Calculated properties

Crystal	Symmetry	Case	Theory	Remark	Result
HgAg₂SiSe₄	I4̄2m, No. 121	(103) facet, outermost layer Ag, subsurface Se, from the bulk band edges	r2SCAN+rVV10	-	surface ionisation energy 5.53 eV
Hf2N2S	Immm	(101) surface, ending in Hf over N, from the bulk band edges	r2SCAN meta-GGA	-	surface ionisation energy 4.07 eV
Sr2ZnHfS5	Cmc21	(100) surface, ending in half a plane of Sr2ZnHfS5 over Sr2ZnHfS5, from the bulk band edges	HSE06 hybrid DFT	-	surface ionisation energy 5.53 eV
2H-CuScO2	P63/mmc	(10-10) surface	DFT (PBEsol)	-	surface ionisation energy 5.04 eV
Hf₃Rb₄S₁₄	C2/c, No. 15	(111̄) facet	r2SCAN+rVV10	-	surface ionisation energy 4.48 eV
Ca₂YW₂O₁₂As	I4₁/a, No. 88	(116) facet, outermost layer O, subsurface O, O and O, from the bulk band edges	HSE06 hybrid DFT	-	surface ionisation energy 8.57 eV
Zr₃Lu₄O₁₂	P1, No. 1	(13̄2) facet, outermost layer O, subsurface Lu₄Zr₃O₁₁, from the bulk band edges	HSE06 hybrid DFT	-	surface ionisation energy 6.70 eV
RuSbAs	Pmn21	(011) surface, ending in half a plane of Sb over Sb and Ru, from the bulk band edges	HSE06 hybrid DFT	-	surface ionisation energy 5.00 eV
Bi₂STeI₂	-	two-dimensional crystal	HSEsol	doubtful	ionisation energy 6.70 eV
Ca₂PF	Pmmn, No. 59	(010) facet, 4.2 Å thick film	r2SCAN meta-GGA	-	surface ionisation energy 2.49 eV
KMnCl₃ (potassium manganese chloride)	P4/mbm, No. 127	(100) facet, 3.4 Å thick film	BEEF-vdW	not the ground state	surface ionisation energy 5.22 eV
GdLa₁₅O₂₄	C2, No. 5	(110) facet, outermost layer La₃O₄, subsurface LaO₂, from the bulk band edges	r2SCAN meta-GGA	-	surface ionisation energy 4.43 eV
α-CrSr₂O₄	-	(001) facet, outermost layer O, subsurface Sr, from the bulk band edges	r2SCAN+U	-	surface ionisation energy 3.22 eV
Co₄SrO₈	C2/m, No. 12	(100) facet, outermost layer 2 O, subsurface 2 Co, from the bulk band edges	r2SCAN+U	-	surface ionisation energy 7.05 eV
trigonal iron thiogallate	-	(0001) facet, outermost layer S, subsurface Ga, from the bulk band edges	HSE06 hybrid DFT	-	surface ionisation energy 5.30 eV
TaAg₃Te₄	P4̄3m, No. 215	(100) facet, outermost layer half a layer of Ag, subsurface 2 Te, from the bulk band edges	r2SCAN+rVV10	-	surface ionisation energy 4.47 eV
Rb2CuVS4	Fddd	(010) surface, 16.6 Å film	r2SCAN meta-GGA	-	surface ionisation energy 4.43 eV
NdSF	P4/nmm, No. 129	(100) facet, outermost layer half a layer of NdSF, subsurface NdSF, from the bulk band edges	r2SCAN meta-GGA	4f levels left out	surface ionisation energy 5.73 eV
9R-cesium nickel trifluoride	-	(101̄0) facet, outermost layer CsF₀.₅ (out of Cs₃Ni₃F), subsurface half a layer of F, 0.5 F (out of 2 F), half a layer of F, Cs₂Ni₁.₅F (out of Cs₃Ni₃F), F, half a layer of F, 1.5 F (out of 2 F), 2 F, half a layer of F, Cs₂.₅Ni₃F (out of Cs₃Ni₃F) and F, from the bulk band edges	r2SCAN+U	-	surface ionisation energy 5.97 eV
Zn5SeS4	I-4m2	(001) surface, ending in half a plane of Zn over Se, from the bulk band edges	r2SCAN meta-GGA	-	surface ionisation energy 5.66 eV
K3CuO2F2	Immm	(107) surface	r2SCAN+rVV10	-	surface ionisation energy 3.49 eV
Cd₃Mg₂Se₃Te₂	R3m, No. 160	(112̄0) facet, 4.4 Å thick film	HISS	-	surface ionisation energy 6.61 eV
CdAg₂SiSe₂S₂	C2, No. 5	(110) facet, outermost layer half a layer of Cd, subsurface Se, from the bulk band edges	r2SCAN meta-GGA	-	surface ionisation energy 5.51 eV
Pb3O4	P42/mbc	(110) surface, ending in Pb over O, from the bulk band edges	HSE06 hybrid DFT	-	surface ionisation energy 5.33 eV